## TeAt in P-1
r2SCAN+D3(BJ) results
volume of the conventional unit cell: 192.6 Å³
number of atoms in the cell: 4

## Mg3BN3 in P63/mmc
r2SCAN+rVV10 results
volume of the conventional unit cell: 172.2 Å³
number of atoms in the cell: 14

## Ca2Mn2VO8 in C2
PET-OMat-S (machine-learned potential) results
volume of the conventional unit cell: 316.1 Å³
number of atoms in the cell: 26

## Ti2Si in I4/mcm
DFT (r2SCAN) results
volume of the conventional unit cell: 185.0 Å³
number of formula units Z: 4

## monoclinic SrCo3P2 in C2/m, monoclinic
DFT (r2SCAN) results
volume of the conventional unit cell: 528.1 Å³
number of atoms in the cell: 36
volume per atom: 14.67 Å³

## triclinic (NH4)3NaSn4F12 in P1, triclinic
DFT (r2SCAN) results
volume of the conventional unit cell (32 atoms): 383.4 Å³

## C2H5N3S3 in Cc
HSE06+D3 results
volume of the conventional unit cell (Z = 4): 641.1 Å³
volume per atom: 12.33 Å³

## Sc3HfTiN4 in C2/m
MACE-MPA-0 (machine-learned potential) results
volume of the conventional unit cell (Z = 4): 450.4 Å³
volume per atom: 12.51 Å³

## Ba2Pd3 in Immm
DFT (r2SCAN) results
volume of the conventional unit cell: 254.1 Å³
number of formula units Z: 2

## C8H8N2O2 in C2/c
r2SCAN+D3(BJ) results
volume of the conventional unit cell (Z = 4): 716.6 Å³

## orthorhombic Sr4In2Hg6Sn3Ge5 in Fmm2, orthorhombic
DFT (PBEsol) results
volume of the conventional unit cell: 2057 Å³
number of formula units Z: 4

## tetragonal CdHgZn2Se4 in P-42m, tetragonal
MS-B86bl results
volume of the conventional unit cell: 209.2 Å³
number of atoms in the cell: 8

## monoclinic SnSi2O6 in C2, monoclinic
rigid-ion Morse (force field) results
volume of the conventional unit cell: 266.8 Å³
number of formula units Z: 2
volume per atom: 14.82 Å³

## rocksalt calcium oxide in Fm-3m, cubic
DFT (r2SCAN) results
volume of the conventional unit cell (8 atoms): 111.2 Å³

## monoclinic V15AsP64 in C2, monoclinic
DFT (r2SCAN) results
volume of the conventional unit cell: 2675 Å³
number of formula units Z: 2

## trigonal SnZrS4 in P-3m1, trigonal
PBE+D3(BJ) results
volume of the conventional unit cell (6 atoms): 132.7 Å³

## tetragonal aluminum antimonide (AlSb) in I-4m2, tetragonal
DFT (PBE) results
volume of the conventional unit cell: 121.0 Å³
number of formula units Z: 2

## monoclinic CsSbSe2 in P21/c, monoclinic
AM05 results
volume of the conventional unit cell (Z = 4): 585.1 Å³

## orthorhombic FeAl2Ge in Cmcm, orthorhombic
DFT (r2SCAN) results
volume of the conventional unit cell: 221.9 Å³
number of atoms in the cell: 16

## CaPdBi in Pnma
DFT (r2SCAN) results
volume of the conventional unit cell (Z = 4): 290.2 Å³

## tetragonal ErZn12 in I4/mmm, tetragonal
OFR2 results
volume of the conventional unit cell: 380.1 Å³
number of atoms in the cell: 26

## orthorhombic WAlO4 in Pmmm, orthorhombic
DFT (r2SCAN) results
volume of the conventional unit cell: 122.8 Å³
number of formula units Z: 2

## tetragonal calcium tungstate (CaWO4) in I41/amd, tetragonal
PBEsol+U results
volume of the conventional unit cell: 357.1 Å³
number of formula units Z: 4

## rhombohedral KScSeTe in R3m, rhombohedral
optB88-vdW results
volume of the conventional unit cell (hexagonal axes): 348.7 Å³
number of atoms in the cell: 12